Computed values

NaLiAc2O2Te2 (Pccm), (010) surface; HSE06, as a correction to r2SCAN+rVV10; surface ionisation energy (IE) of the most stable crystal face calculated with HSE06 4.51 eV; surface electron affinity (EA) from the HSE06 hybrid functional 1.32 eV
PrO(NO3) (P-62c), (10-10) slab; HSE06, with the vacuum from r2SCAN (remark: 4f levels left out); surface ionisation energy (IE) of the most stable crystal face calculated with HSE06 5.88 eV